First-principles data

formula, space group, case, functional, remark, result
Ga4SiO8, C2/m, -, DFT-r2SCAN, -, slope of E_g(T) at T = 300 K -0.80 meV/K; ΔE_g(ZPR) -678 meV; band gap renormalization at 300 K -799 meV; thermal shift of the energy gap on going from 0 to 300 K -121 meV; average high-frequency dielectric constant ε_∞ 3.50
Hf6Zr2N, Fm-3m, -, DFT-r2SCAN, -, density of states at the Fermi level 0.95 per eV per atom
K4AuHCl2, P2/m, -, DFT-PBEsol, -, computed band gap E_g 2.45 eV
Na₂ThUSe₄, P2/m, -, r²SCAN+rVV10, -, density of states at the Fermi level with spin-orbit coupling 0.51 per eV per atom
LiLuW₂O₈, P2/c, 600 K, DFT-r2SCAN, -, a-axis lattice thermal conductivity of a single 100 nm grain 1.8 W/(m·K); b-axis κ_ph within one 100 nm crystallite 1.1 W/(m·K); c-axis lattice thermal conductivity of a single 100 nm grain 1.5 W/(m·K)
CsK₂BiF₆, R3, using the CsRb₂BiF₆ cell parameters, DFT-HSE06, -, lowest Γ-point phonon frequency excluding acoustic modes (imaginary reported as negative) 44.05 1/cm
In3WO7, P1, -, r²SCAN+U, -, V/N 12.2 Å³/atom
BaZnAlF₇, P2₁/c, -, DFT-r2SCAN, -, shear modulus 29.6 GPa; Young modulus 78.1 GPa; transverse contraction ratio 0.32; density 4.76 g/cm3; bulk modulus 68.9 GPa; elastic anisotropy index Aᵁ 1.0
PbRhPuO₆, P-31c, -, r²SCAN+U, -, electric field gradient V_zz at Pb -12.5 ×10²¹ V/m²; η_Q(Pb) 0.00; electric field gradient V_zz at Rh -3.53 ×10²¹ V/m²; η_Q(Rh) 0.00; electric field gradient V_zz at O -7.18 ×10²¹ V/m²; η_Q(O) 0.64
CdGaNO, Pca2₁, "lead at the gallium position (Pb_Ga), 1 of 8 replaced", SevenNet-0 (machine-learned potential), -, ΔE_sub 2.96 eV
BaZnSn2, C2/c, "Au substituting for Zn, 1 in 8", DFT-PBEsol, -, DOS within ~0.4 eV of E_F 0.317 states/eV per atom
rhombohedral yttrium oxyfluoride, -, tantalum in an interstitial position (Taᵢ), DFT-HSE06, further charges may be stable, trap level E_t − E_v (3+/5+) 2.47 eV; trap depth E_c − E_t (3+/5+) 4.17 eV; trap level E_t − E_v (2+/3+) 3.63 eV; trap depth E_c − E_t (2+/3+) 3.01 eV; trap level E_t − E_v (+/2+) 4.00 eV; trap depth E_c − E_t (+/2+) 2.65 eV
La2CuAuAl6, P4mm, "(100) surface, ending in LaCuAl3 over LaAuAl3", DFT-r2SCAN, -, electron work function 3.96 eV
CrNb2Se6, P-1, -, r²SCAN+rVV10, -, d ln M/d ln V 0.26; bulk modulus 30.7 GPa
SCBO (SrCu₂(BO₃)₂), I4/mcm, "(001)-oriented surface, top layer half a plane of Sr, then Cu₂B₂O₆, from the bulk band edges", DFT-HSE06, -, surface electron affinity (EA) 0.42 eV
Cs2MnP2O7, Pnma, -, r²SCAN+U, -, phonon contribution to the Helmholtz free energy (T = 50 K) 77 meV/atom; phonon contribution to the Helmholtz free energy (T = 100 K) 73 meV/atom; phonon contribution to the Helmholtz free energy (T = 200 K) 58 meV/atom; phonon contribution to the Helmholtz free energy (T = 298 K) 36 meV/atom; phonon contribution to the Helmholtz free energy (T = 600 K) -65 meV/atom; phonon contribution to the Helmholtz free energy (T = 1000 K) -251 meV/atom
Nb₃Co₄B₇, Cmcm, -, DFT-r2SCAN, -, ρλ figure of merit along the worst transport axis 29.4 ×10⁻¹⁶ Ω m²; charge-current spin polarization P_j 11 %
K₃SnTe₃, P2₁/c, -, r²SCAN+rVV10, -, elastic stiffness C11 26.1 GPa; elastic stiffness C12 10.3 GPa; elastic stiffness C13 10.1 GPa; elastic stiffness C22 26.6 GPa; elastic stiffness C23 8.5 GPa; elastic stiffness C33 32.5 GPa
ZnIn₂SnO₆, R3, "Znᵢ migration, ion charge: 2, path: the easiest", HSE06 on a learned potential's paths, -, migration barrier 1.33 eV
Ag2Ga2SeS3, C2, "N on S's site, site 2b at 0 0.27 0.5, in the growth that favours it most", r²SCAN with HSE06 band edges, further charges may be stable, defect formation enthalpy with the Fermi energy at midgap 2.41 eV
YAl₃O₆, C2/c, 600 K, DFT-r2SCAN, -, frequency at which the normalised accumulated lattice thermal conductivity reaches 50% 87 1/cm; frequency at which the normalised accumulated lattice thermal conductivity reaches 90% 383 1/cm
ordered Hg₀.₅Cd₀.₅Te(320), Pna2₁, -, r²SCAN+rVV10, -, specific surface energy 0.27 J/m²
Ni₆Sn₂P, P-62m, -, DFT-r2SCAN, -, R(450 nm) 52 %; R(550 nm) 59 %; R(633 nm) 61 %; R(650 nm) 61 %
(N₂H₅)(H₂PO₄), P2₁2₁2₁, -, r²SCAN+rVV10, -, H 1s PDOS per atom integrated over occupied states 0.4; centroid of the occupied H 1s PDOS (E_VBM = 0) -6.56 eV